Simulation summary

triclinic C₁₄H₁₂N₂O₄ [P1̄, #2] by r²SCAN => bandgap (r2SCAN, SOC not included) 3.12 eV
C10H18O6 [P21/c] by r²SCAN => bandgap (r2SCAN, SOC not included) 6.27 eV
trigonal potassium copper zirconium chloride KCuZrCl₆ [P3̄1c, #163] by r²SCAN => bandgap (r2SCAN, SOC not included) 1.21 eV
tetragonal sodium mercury indium sulfide NaHg₂InS₄ [I4̄2m, #121] by r²SCAN => bandgap (r2SCAN, SOC not included) 1.01 eV
monoclinic lithium yttrium silver selenide LiY₂AgSe₄ [P2/m, #10] by r²SCAN => bandgap (r2SCAN, SOC not included) 1.82 eV
Ca2NbN3 [Cmc21] by r²SCAN => bandgap (r2SCAN, SOC not included) 3.11 eV
monoclinic rubidium yttrium scandium telluride Rb₃YSc₂Te₆ [C2/m, #12] by r²SCAN => bandgap (r2SCAN, SOC not included) 1.30 eV
cubic potassium gold titanium selenide KAu₃TiSe₄ [P4̄3m, #215] by r²SCAN => bandgap (r2SCAN, SOC not included) 0.29 eV
triclinic C₁₈H₂₄N₄O₈S₂ [P1̄, #2] by r²SCAN => bandgap (r2SCAN, SOC not included) 3.36 eV
orthorhombic calcium yttrium telluride CaY₂Te₄ [Imma, #74] by r²SCAN => bandgap (r2SCAN, SOC not included) 0.88 eV
cubic rubidium mercury selenide Rb₂HgSe [Fm3̄m, #225] by r²SCAN => bandgap (r2SCAN, SOC not included) 2.32 eV
orthorhombic Hg₄As₂O₇ [Pnma, #62] by r²SCAN => bandgap (r2SCAN, SOC not included) 1.68 eV